Within r2SCAN, Sc11Mg9Ni4 in Cmmm (remark: the magnetic order is undecided) is found to have a largest atomic moment of 0.34 μB, a magnetisation of 0.04 T, a size of the spin polarisation at Fermi level of 0.00 % and a lead of parallel spins over the best other order of -1 meV per magnetic atom.